Simulation summary

Within MACE-MPA-0 (machine-learned potential), monoclinic AgGaSeTe [No. 9] is found to have a lowest zone-center optical phonon frequency (negative if imaginary) of 30.13 cm⁻¹. Within r2SCAN meta-GGA, tetragonal MgAg2Zn2 [No. 127] is found to have an electric field gradient V_zz at Zn of 2.61 ×10²¹ V/m², an EFG asymmetry parameter η at the Zn site of 0.22, an absolute value of the nuclear quadrupole coupling constant of zinc of 7.70 MHz and a maximum zinc nuclear quadrupole resonance (NQR) frequency of 2.29 MHz.